Computed values

formula & symmetry & system & theory & remark & surface formation energy [J/m²] \\
\hline
Hf2OsSi2(221) slab & P4/mbm & - & r²SCAN & - & 2.29 \\
Sr2InRuO6(11-2) slab & C2/m & - & r²SCAN & may be polar & 1.38 \\
AgGaSe2(110) slab & Pmn2_1 & terminated by Ga (out of GaSe), with Se (out of GaSe) and Se beneath & r²SCAN+rVV10 & - & 0.39 \\
ScMgAl2 & I4/mmm & (100) surface & r²SCAN+rVV10 & - & 1.26 \\
rock-salt LiBr(100) slab & Fm-3m & - & r²SCAN & - & 0.16 \\
Cs2CeCl6(111) slab & Fm-3m & 6.1 Å film & r²SCAN & - & 0.07 \\
Sr4Bi3(611) slab & I-43d & - & r²SCAN+rVV10 & - & 0.62 \\
AgScSe2(311) slab & Fd-3m & - & r²SCAN & perhaps lowered by a distortion & 0.50 \\
NbSn(10-10) slab & P6_3/mmc & - & r²SCAN & - & 1.27 \\
MoSi2-type Ti2Pd & I4/mmm & (101) surface, 8.8 Å film & r²SCAN+SOC & doubtful: it includes the strain energy of another functional's geometry & 2.22 \\
LiCaTa2O6F(010) slab & Imma & - & r²SCAN & - & 1.64 \\
Li6SrLa4V8O24(001) slab & P2 & - & r²SCAN & may be polar & 0.97 \\
monoclinic LaS2(10-2) slab & - & - & r²SCAN+rVV10 & - & 0.81 \\
RhNi3Si2 & Pmc21 & (010) surface, 6.9 Å film & LDA & doubtful: it includes the strain energy of another functional's geometry & 2.76 \\
Ta2Cr3Si(10-11) slab & P6_3/mmc & no spin & r²SCAN & - & 3.44 \\
TaIrAl(10-10) slab & P-62m & 19.3 Å film & r²SCAN & - & 2.73 \\